Ru₂CoPt₄Ag (P4/mmm, #123) was studied in r²SCAN, where its cell volume (Z = 1) equals 118.4 Å³.
Within GGA-PBEsol, Mg₂SbN₃ (C2/c, #15) is found to have a unit cell volume (Z = 4) of 305.2 Å³ and a volume per atom of 12.72 Å³.
PbZnCd₂Se₂Te₂ (Cm, #8) was studied in HSE, where its cell volume (16 atoms) equals 503.6 Å³.
Within r²SCAN+D3(BJ), Sn₂As₂Se (R3̄m, #166) is found to have a cell volume V (hexagonal axes) of 350.3 Å³ and a number of atoms in the cell of 15.
ZrCo₄Al₅ (P4/mmm, #123) was studied in MACE-MPA-0 (machine-learned potential), where its unit cell volume (10 atoms) equals 129.0 Å³.
Within GGA-PBEsol, ScIn4 (P21/m) is found to have a unit cell volume (Z = 2) of 227.8 Å³.
Within r²SCAN+rVV10, Zn₂Al₄Cr₆Te₁₅ (P31m, #157) is found to have a cell volume V (27 atoms) of 755.2 Å³.
Within r²SCAN, Sr₅Al₅Sn (P6̄m2, #187) is found to have a unit-cell volume of 317.9 Å³, a number of formula units Z of 1 and a volume per atom of 28.90 Å³.
Within GGA-PBE, Au₃TlGe (P4mm, #99) is found to have a cell volume of 116.2 Å³ and a number of atoms in the cell of 5.
Within r²SCAN, DyCuSb₂ (P4/nmm, #129) is found to have a unit cell volume of 181.4 Å³, a number of atoms in the cell of 8 and a volume per atom of 22.67 Å³.
MgLiTe₂ (Amm2, #38) was studied in GGA-PBEsol, where its volume of the unit cell equals 216.1 Å³, its number of formula units Z equals 2 and its volume per atom equals 27.01 Å³.
MoCr₈ (I4/mmm, #139) was studied in GGA-PBEsol, where its cell volume equals 209.8 Å³ and its number of formula units Z equals 2.